First-principles data

Compound & Symmetry & Method & Result \\
\hline
SrRa$_{3}$Po$_{4}$ & Cmmm, no. 65 & r2SCAN+rVV10 shifted to the HSE06 gap & calculated E$_{onset}$ − E$_{g}$ 0.16 eV; energy at which direct absorption first reaches 10 per micrometre 2.70 eV; linear absorption coefficient (direct transitions, 589 nm) 0.00 per μm; photovoltaic efficiency limit of a 0.5 μm film from direct optical transitions 14.8 % \\
C$_{12}$H$_{16}$N$_{2}$O$_{4}$ & P$\bar{1}$, no. 2 & r2SCAN+rVV10 shifted to the HSE06 gap & calculated E$_{onset}$ − E$_{g}$ 0.08 eV; energy at which direct absorption first reaches 10 per micrometre 2.73 eV; linear absorption coefficient (direct transitions, 589 nm) 0.00 per μm; photovoltaic efficiency limit of a 0.5 μm film from direct optical transitions 8.1 % \\
sodium mercury gallium fluoride Na$_{2}$HgGaF$_{8}$ & Cmmm, no. 65 & r2SCAN shifted to the HSE06 gap & calculated E$_{onset}$ − E$_{g}$ 0.00 eV; energy at which direct absorption first reaches 10 per micrometre 1.90 eV; photovoltaic efficiency limit of a 0.5 μm film from direct optical transitions 21.9 % \\
lithium yttrium neptunium telluride Li$_{2}$YNpTe$_{4}$ & P2/m, no. 10 & r2SCAN+rVV10 shifted to the HSE06 gap & calculated E$_{onset}$ − E$_{g}$ 0.04 eV; energy at which direct absorption first reaches 10 per micrometre 2.07 eV; linear absorption coefficient (direct transitions, 589 nm) 12 per μm; photovoltaic efficiency limit of a 0.5 μm film from direct optical transitions 30.8 % \\
gallium tin telluride Ga$_{2}$SnTe$_{4}$ & Cccm, no. 66 & r2SCAN+rVV10 shifted to the HSE06 gap & calculated E$_{onset}$ − E$_{g}$ 0.13 eV; energy at which direct absorption first reaches 10 per micrometre 1.71 eV; linear absorption coefficient (direct transitions, 589 nm) 19 per μm; photovoltaic efficiency limit of a 0.5 μm film from direct optical transitions 28.3 % \\
Fe3O2F4 & C2/m & r2SCAN+U shifted to the HSE06 gap & calculated E$_{onset}$ − E$_{g}$ 0.02 eV; energy at which direct absorption first reaches 10 per micrometre 1.39 eV; linear absorption coefficient (direct transitions, 589 nm) 0.19 per μm; photovoltaic efficiency limit of a 0.5 μm film from direct optical transitions 11.6 % \\
C$_{13}$H$_{12}$F$_{3}$N$_{5}$ & P$\bar{1}$, no. 2 & r2SCAN+rVV10 shifted to the HSE06 gap & calculated E$_{onset}$ − E$_{g}$ 0.00 eV; energy at which direct absorption first reaches 10 per micrometre 3.54 eV; linear absorption coefficient (direct transitions, 589 nm) 0.00 per μm; photovoltaic efficiency limit of a 0.5 μm film from direct optical transitions 1.2 % \\
lithium lead iron oxide Li$_{4}$PbFeO$_{6}$ & C2, no. 5 & r2SCAN+U shifted to the HSE06 gap & calculated E$_{onset}$ − E$_{g}$ 0.13 eV; energy at which direct absorption first reaches 10 per micrometre 2.78 eV; linear absorption coefficient (direct transitions, 589 nm) 3.4 per μm; photovoltaic efficiency limit of a 0.5 μm film from direct optical transitions 16.0 % \\
calcium lanthanum cobalt oxide CaLa$_{3}$Co$_{2}$O$_{8}$ & Cm, no. 8 & r2SCAN+U shifted to the HSE06 gap & calculated E$_{onset}$ − E$_{g}$ 0.26 eV; energy at which direct absorption first reaches 10 per micrometre 1.80 eV; linear absorption coefficient (direct transitions, 589 nm) 30 per μm; photovoltaic efficiency limit of a 0.5 μm film from direct optical transitions 22.5 % \\
Rb3AuGe4 & Pmmn & r2SCAN shifted to the HSE06 gap & calculated E$_{onset}$ − E$_{g}$ 0.20 eV; energy at which direct absorption first reaches 10 per micrometre 1.58 eV \\
lithium chromium nitride Li$_{7}$CrN$_{4}$ & P4$_{2}$/nmc, no. 137 & r2SCAN shifted to the HSE06 gap & calculated E$_{onset}$ − E$_{g}$ 1.04 eV; energy at which direct absorption first reaches 10 per micrometre 3.26 eV; linear absorption coefficient (direct transitions, 589 nm) 0.74 per μm; photovoltaic efficiency limit of a 0.5 μm film from direct optical transitions 9.8 % \\
SrYbO$_{2}$H$_{2}$Cl$_{2}$ & P3m1, no. 156 & r2SCAN shifted to the HSE06 gap & calculated E$_{onset}$ − E$_{g}$ 0.19 eV; energy at which direct absorption first reaches 10 per micrometre 3.47 eV; linear absorption coefficient (direct transitions, 589 nm) 0.00 per μm; photovoltaic efficiency limit of a 0.5 μm film from direct optical transitions 12.1 % \\
calcium titanium nitride CaTiN$_{2}$ & P4/nmm, no. 129 & r2SCAN shifted to the HSE06 gap & calculated E$_{onset}$ − E$_{g}$ 0.00 eV; energy at which direct absorption first reaches 10 per micrometre 3.43 eV; linear absorption coefficient (direct transitions, 589 nm) 6.1 per μm; photovoltaic efficiency limit of a 0.5 μm film from direct optical transitions 23.7 % \\
GeTeBr & C2/m, no. 12 & r2SCAN+rVV10 shifted to the HSE06 gap & calculated E$_{onset}$ − E$_{g}$ 0.38 eV; energy at which direct absorption first reaches 10 per micrometre 1.76 eV; photovoltaic efficiency limit of a 0.5 μm film from direct optical transitions 21.0 % \\
bismuth cadmium bromide BiCdBr & Cm, no. 8 & r2SCAN+rVV10 shifted to the HSE06 gap & calculated E$_{onset}$ − E$_{g}$ 0.40 eV; energy at which direct absorption first reaches 10 per micrometre 1.85 eV; linear absorption coefficient (direct transitions, 589 nm) 15 per μm; photovoltaic efficiency limit of a 0.5 μm film from direct optical transitions 20.3 % \\
rubidium manganese aluminum telluride RbMnAlTe$_{3}$ & Cmcm, no. 63 & r2SCAN+rVV10 shifted to the HSE06 gap & calculated E$_{onset}$ − E$_{g}$ 1.27 eV; energy at which direct absorption first reaches 10 per micrometre 2.99 eV; linear absorption coefficient (direct transitions, 589 nm) 0.081 per μm; photovoltaic efficiency limit of a 0.5 μm film from direct optical transitions 6.6 % \\